Computed values

Calculations on KV2Te3 [R-3m] with r²SCAN+rVV10 (remark: the magnetic order is undecided) yield a magnetic moment per formula unit of 5.00 μB.
Calculations on HfNbCu2 [Pccm] with r2SCAN meta-GGA yield a magnetic moment of 0.00 μB/formula unit.
With r2SCAN meta-GGA, we obtain for AuGaO2 [P63/mmc] a total spin moment of 0.00 μB/formula unit.
With r²SCAN+rVV10, we obtain for Na2CdS2 [P2/m] a net moment per formula unit of 0.00 μB.